Ag4K2SeTe2 (C2/m, monoclinic)
functional: r2SCAN+rVV10
volume: 26.9 Å³/atom

AsPd5Tl (P4/mmm, tetragonal)
functional: r2SCAN+rVV10
volume: 16.4 Å³/atom

CoFePd4Ta2 (Cmmm, orthorhombic)
functional: PET-OMat-S (machine-learned potential)
volume: 14.6 Å³/atom

CuTa3W2 (P4/mmm, tetragonal)
functional: DFT (PBEsol)
volume: 16.0 Å³/atom